Calculated properties

Calculations on Al₄In₂As₅P (P3m1, trigonal) with r2SCAN meta-GGA yield a cell volume (Z = 1) of 290.4 Å³ and a volume per atom of 24.20 Å³.
With r²SCAN+rVV10, we obtain for WV₂O₈ (Cmm2, orthorhombic) a cell volume of 279.8 Å³ and a number of atoms in the cell of 22.
Calculations on PtCs₂ (Fm3̄m, cubic) with HSE06 hybrid DFT yield a cell volume (Z = 4) of 559.5 Å³ and a volume per atom of 46.62 Å³.
Calculations on CrMo₇N₈ (P3m1, trigonal) with DFT (PBEsol) yield a cell volume (Z = 1) of 153.5 Å³ and a volume per atom of 9.595 Å³.
Calculations on Zn₂NbHf (Fm3̄m, cubic) with WC yield a cell volume of 263.0 Å³ and a number of formula units Z of 4.
Calculations on AlSc₂Si (Amm2, orthorhombic) with r2SCAN meta-GGA yield a cell volume of 156.9 Å³ and a number of formula units Z of 2.
With r²SCAN+D3(BJ)-ATM, we obtain for BaHSI (P6₃mc, hexagonal) a cell volume (Z = 2) of 267.5 Å³.
With r2SCAN meta-GGA, we obtain for Cu2GaBSe2S2 (Ama2) a cell volume of 571.2 Å³, a number of atoms in the cell of 32 and a volume per atom of 17.85 Å³.
With GFN1-xTB (tight binding), we obtain for In3Si6N11 (P4bm) a cell volume of 553.9 Å³ and a number of formula units Z of 2.
With HSE06 hybrid DFT, we obtain for AuNbTi (P4/nmm, tetragonal) a cell volume (6 atoms) of 102.8 Å³ and a volume per atom of 17.13 Å³.
With MACE-MPA-0 (machine-learned potential), we obtain for Zn₂MgSr (Amm2, orthorhombic) a cell volume (Z = 2) of 202.3 Å³.
Calculations on LuSbO₃ (R3m, rhombohedral) with MACE-MPA-0 (machine-learned potential) yield a cell volume (hexagonal axes, 15 atoms) of 257.1 Å³.
With PET-OMat-S (machine-learned potential), we obtain for Li₃As (P6/mmm, hexagonal) a cell volume (Z = 1) of 86.85 Å³.
With r2SCAN meta-GGA, we obtain for Ta₃Ti₂CoO₁₂ (Cmmm, orthorhombic) a cell volume of 401.0 Å³ and a number of formula units Z of 2.
With r2SCAN meta-GGA, we obtain for CoTiGe (P6̄2m, hexagonal) a cell volume of 122.9 Å³, a number of atoms in the cell of 9 and a volume per atom of 13.65 Å³.
With r2SCAN meta-GGA, we obtain for CaZrTeO6 (P312) a cell volume of 123.4 Å³, a number of formula units Z of 1 and a volume per atom of 13.71 Å³.